Calculated properties

1. monoclinic silver lead plutonium selenide (AgPbPuSe3) in P21/m, no. 11: r²SCAN+rVV10 absolute value of the spin moment μS at the Pu site (SOC included) 4.61 Bohr magnetons, total ms (with SOC) 4.83 μB per formula unit
2. orthorhombic indium gold antimonide (InAu2Sb) in Pmmm, no. 47: HSE06 (remark: doubtful) near-Fermi-level density of states (DOS, window half-width ≈ 0.2 eV) 0.320 states/eV per atom
3. trigonal copper iodide (CuI) in P-3m1, no. 164: r²SCAN+rVV10 and r²SCAN Fröhlich coupling constant α for electrons 0.806, electron polaron binding energy Ep 11 meV, electron-polaron mass m_pol 0.27 m0, αh 2.03, E_bind of the hole polaron 28 meV, polaronic hole mass 3.2 m0
4. tetragonal intermetallic BaAg4Zn2 in I4/mmm, no. 139: r2SCAN R at λ = 450 nm 63 %, R at λ = 550 nm 70 %, R at λ = 633 nm 65 %, R at λ = 650 nm 65 %
5. rhombohedral ScSbSe3 in R3m, no. 160, conduction-band electrons: HSE06 with spin–orbit coupling thermoelectric power (TEP) at 600 K with doping of 1e+18 per cubic centimetre -516 μV/K, thermoelectric power (TEP) at 600 K with doping of 1e+19 per cubic centimetre -321 μV/K, thermoelectric power (TEP) at 600 K with doping of 1e+20 per cubic centimetre -154 μV/K, thermoelectric power (TEP) at 600 K with doping of 1e+21 per cubic centimetre -92 μV/K
6. tetragonal dimanganese phosphide (Mn2P) in P4/nmm, no. 129: SevenNet-l3i5 (machine-learned potential) (remark: not the ground state; without LO-TO splitting) highest-frequency Γ mode without LO–TO splitting 447 cm⁻¹
7. rhombohedral Li4NCl in R-3m, no. 166: r2SCAN self-trapped hole (STH) level above Ev 0.68 eV, self-trapped hole (STH) binding energy 0.042 eV
8. monoclinic Ag2CdGeTe2Se2 in C2, no. 5, conduction-band electrons: r²SCAN with spin–orbit coupling (remark: The undoped crystal's own electrons and holes change the coefficient by 10 μV/K or more up to 10¹⁸ per cm³ at 600 K and up to 10¹⁹ at 900 K, and the second set's often at heavier doping and lower temperature too. Those values hang on the gap, and on giving electrons and holes the same relaxation time. r2SCAN usually makes a gap too narrow. HSE06 gives these bands a gap of 0.67 eV) thermoelectric power (TEP) at room temperature with doping of 1e+18 per cubic centimetre -182 μV/K, thermoelectric power (TEP) at room temperature with doping of 1e+19 per cubic centimetre -62 μV/K, thermoelectric power (TEP) at room temperature with doping of 1e+20 per cubic centimetre -53 μV/K
9. monoclinic potassium copper ruthenium fluoride (KCuRuF6) in C2, no. 5: HSE06 largest unsigned sphere-projected magnetic moment among copper sites 0.82 Bohr magnetons, largest unsigned sphere-projected magnetic moment among ruthenium sites 0.64 Bohr magnetons
10. Nb/ZnO(000-1) interface: r²SCAN with HSE06 band edges (remark: this method failed its lab check) Schottky barrier to the conduction band -0.24 eV, Schottky barrier to the valence band 2.74 eV
11. orthorhombic Rb2VO(P2O7) in Pnma, no. 62: r²SCAN+U electron occupation of the 4p subshell per rubidium atom 6.0, occupied Rb 4p band centre relative to the VBM -9.74 eV, electron occupation of the 3d subshell per vanadium atom 3.0, occupied V 3d band centre relative to the VBM -3.30 eV, electron occupation of the 3p subshell per phosphorus atom 1.1, occupied P 3p band centre relative to the VBM -6.38 eV
12. MgHgTe2 in I-42d, self-trapped hole: r²SCAN+rVV10 (remark: no self-trapped carrier was found) self-trapping energy 0.00 eV
13. monoclinic tungsten telluride (W5Te8) in C2/m, no. 12, +1.5% uniaxial strain along [001], other dimensions held: PET-OMat-S (machine-learned potential) strain energy 2.000 meV per atom, uniaxial stress (+ tensile, − compressive) 1.737 GPa
14. orthorhombic intermetallic CuPtAl2 in Pmmm, no. 47: r2SCAN near-Fermi-level density of states (DOS, window half-width ≈ 0.2 eV) 0.253 states/eV per atom, avg. Fermi velocity vF 8.717 10⁵ m/s, direction-averaged ωp 6.567 eV, direction-averaged ρλ 10.93 10⁻¹⁶ Ω m²
15. monoclinic strontium manganese zirconium nitride (SrMnZrN3) in P21/m, no. 11, (110) facet, 9.0 Å film: PBEsol+DMFT maximum long-time d-shell magnetic moment in the paramagnetic phase 2.101 Bohr magnetons, max. instantaneous d moment 2.704 Bohr magnetons
16. Sb2TeBr in R-3m: r²SCAN+rVV10 m* of holes parallel to the (001) plane 0.60 m0, hole effective mass along the c axis 0.47 m0